First-principles data

Ta4Fe5Zn (space group P4/mmm) | r2SCAN (remark: metallic, and in good metals electrons carry most of the heat) | ratio of bulk modulus to shear modulus 2.24 | speed of longitudinal sound waves 4.89 km/s | transverse sound velocity 2.59 km/s | Debye velocity 2.89 km/s | θD 358 K | minimum lattice thermal conductivity 0.97 W/m-K
LaCu3Au2 (space group P6/mmm) | r2SCAN (remark: metallic, and in good metals electrons carry most of the heat) | ratio of bulk modulus to shear modulus 3.33 | speed of longitudinal sound waves 3.81 km/s | transverse sound velocity 1.77 km/s | Debye velocity 1.99 km/s | θD 226 K | minimum lattice thermal conductivity 0.60 W/m-K
pyrochlore Dy2Sn2O7 | r2SCAN | ratio of bulk modulus to shear modulus 1.83 | speed of longitudinal sound waves 6.41 km/s | transverse sound velocity 3.61 km/s | Debye velocity 4.01 km/s | θD 512 K | minimum lattice thermal conductivity 1.4 W/m-K
Ca2VWO6 (calcium vanadium tungsten oxide) (space group P21/c, #14) | r2SCAN+U | ratio of bulk modulus to shear modulus 1.81 | speed of longitudinal sound waves 6.84 km/s | transverse sound velocity 3.86 km/s | Debye velocity 4.29 km/s | θD 564 K | minimum lattice thermal conductivity 1.6 W/m-K
La2NiZrS5 (lanthanum nickel zirconium sulfide) (space group Cmc21, #36) | r2SCAN | ratio of bulk modulus to shear modulus 2.06 | speed of longitudinal sound waves 5.24 km/s | transverse sound velocity 2.85 km/s | Debye velocity 3.18 km/s | θD 344 K | minimum lattice thermal conductivity 0.80 W/m-K
SrCaAgBi intermetallic (space group F-43m, #216) | r2SCAN+rVV10 | ratio of bulk modulus to shear modulus 1.64 | speed of longitudinal sound waves 3.35 km/s | transverse sound velocity 1.95 km/s | Debye velocity 2.16 km/s | θD 208 K | minimum lattice thermal conductivity 0.42 W/m-K
BiGaRh2S6 (bismuth gallium rhodium sulfide) (space group P21/m, #11) | r2SCAN | ratio of bulk modulus to shear modulus 1.79 | speed of longitudinal sound waves 4.31 km/s | transverse sound velocity 2.44 km/s | Debye velocity 2.71 km/s | θD 297 K | minimum lattice thermal conductivity 0.69 W/m-K
La2Y intermetallic (space group P-3m1, #164) | r2SCAN (remark: metallic, and in good metals electrons carry most of the heat) | ratio of bulk modulus to shear modulus 1.41 | speed of longitudinal sound waves 3.06 km/s | transverse sound velocity 1.85 km/s | Debye velocity 2.04 km/s | θD 183 K | minimum lattice thermal conductivity 0.34 W/m-K